First-principles data

CdPb3Se3Te (R3m)
functional: r2SCAN meta-GGA
unit-cell volume (hexagonal axes, 24 atoms): 784.9 Å³

Cr$_6$Cu$_2$CN (Fm$\bar{3}$m)
functional: r2SCAN meta-GGA
unit cell volume (Z = 4): 430.3 Å³

MoAu$_2$ intermetallic (Cmcm)
functional: EAM (force field)
unit-cell volume (Z = 4): 208.1 Å³

indium gallium aluminum arsenide In$_2$GaAl$_2$As$_5$ (R3m)
functional: PET-OMAD-S+D3(BJ) (machine-learned potential)
unit cell volume (hexagonal axes): 726.0 Å³
number of formula units Z: 3

magnesium indium nitride Mg$_3$InN (Pm$\bar{3}$m)
functional: DFT-LDA
volume of the unit cell (5 atoms): 79.65 Å³
volume per atom: 15.93 Å³

TaNb$_2$Au$_6$Ga$_3$ intermetallic (Cmmm)
functional: DFT-LDA
volume of the unit cell (Z = 2): 392.3 Å³

In4PN3 (P-43m)
functional: AM05
volume of the unit cell (Z = 1): 144.8 Å³

Rh$_4$NiAl$_5$ intermetallic (P4/mmm)
functional: r2SCAN meta-GGA
conventional cell volume (10 atoms): 129.3 Å³

InAlS3 (R-3)
functional: r2SCANh
volume of the conventional unit cell (hexagonal axes): 585.6 Å³
number of atoms in the cell: 30
volume per atom: 19.52 Å³

Si$_5$CGe$_4$ (I$\bar{4}$m2)
functional: MACE-MPA-0 (machine-learned potential)
unit-cell volume (20 atoms): 382.4 Å³
volume per atom: 19.12 Å³

lead mercury telluride Pb$_3$HgTe$_4$ (Pm)
functional: r2SCAN+rVV10
cell volume: 314.9 Å³
number of formula units Z: 1
volume per atom: 39.37 Å³

radium barium nitride RaBa$_3$N (P6$_3$/mmc)
functional: r2SCAN meta-GGA
unit-cell volume: 538.4 Å³
number of formula units Z: 2

NaAuSe (Cmcm)
functional: PET-MAD-S 1.6 (machine-learned potential)
cell volume V: 304.3 Å³
number of atoms in the cell: 12
volume per atom: 25.36 Å³

Cu2InAlOSe3 (P1)
functional: r2SCAN meta-GGA
unit cell volume (8 atoms): 158.6 Å³

sodium carbide NaC$_8$ (Fddd)
functional: DFT (PBE)
volume of the unit cell: 798.7 Å³
number of formula units Z: 8

BaCa$_{11}$ intermetallic (P6/mmm)
functional: r2SCAN meta-GGA
volume of the unit cell: 546.6 Å³
number of atoms in the cell: 12
volume per atom: 45.55 Å³

indium gallium selenide InGaSe$_2$ (P6$_3$mc)
functional: PBE+D3
unit cell volume: 220.0 Å³
number of formula units Z: 2

cubic lithium sulfide
functional: DFT (PBEsol)
unit cell volume (12 atoms): 180.8 Å³
volume per atom: 15.07 Å³

Ti$_4$InGeN$_2$ (P$\bar{6}$m2)
functional: PET-MAD-S 1.6 (machine-learned potential)
cell volume V: 108.7 Å³
number of atoms in the cell: 8

Pd2Cu8AgAu13 (P4mm)
functional: r2SCAN meta-GGA
volume of the conventional unit cell: 367.2 Å³
number of atoms in the cell: 24

TaCo2 (Fd-3m)
functional: MACE-MPA-0 (machine-learned potential)
volume of the conventional unit cell (24 atoms): 305.9 Å³
volume per atom: 12.75 Å³

RhPt (I41/amd)
functional: WC
unit cell volume: 115.6 Å³
number of formula units Z: 4

potassium cobalt selenide KCoSe$_2$ (R$\bar{3}$m)
functional: PBEsol+U
cell volume V (hexagonal axes, 12 atoms): 248.1 Å³

Sc2HfNbO (P4/mmm)
functional: DFT (PBEsol)
cell volume: 83.75 Å³
number of atoms in the cell: 5

Sr2ZnO3 (Imm2)
functional: r2SCAN meta-GGA
volume of the conventional unit cell: 179.6 Å³
number of formula units Z: 2
volume per atom: 14.97 Å³

cesium potassium magnesium fluoride CsK$_2$Mg$_2$F$_7$ (I4/mmm)
functional: r2SCAN meta-GGA
volume of the unit cell: 356.9 Å³
number of atoms in the cell: 24

barium aluminum tungsten oxide Ba$_3$Al$_2$WO$_9$ (P$\bar{3}$m1)
functional: r2SCAN meta-GGA
volume of the conventional unit cell: 186.0 Å³
number of formula units Z: 1

magnesium hafnium titanium nitride Mg$_3$Hf$_2$TiN$_6$ (C2/m)
functional: MACE-MPA-0 (machine-learned potential)
cell volume (24 atoms): 260.2 Å³

magnesium mercury zinc telluride MgHg$_2$ZnTe$_4$ (I$\bar{4}$2m)
functional: DFT (PBEsol)
volume of the conventional unit cell: 519.0 Å³
number of formula units Z: 2

Mg2YPt2 (I4/mmm)
functional: optB88-vdW
cell volume: 199.6 Å³
number of atoms in the cell: 10

niobium palladium telluride Nb$_3$Pd$_7$Te$_2$ (Immm)
functional: r2SCAN meta-GGA
volume of the unit cell: 465.8 Å³
number of formula units Z: 2

CZTS (I$\bar{4}$2m)
functional: DFT-LDA
volume of the conventional unit cell: 302.1 Å³
number of formula units Z: 2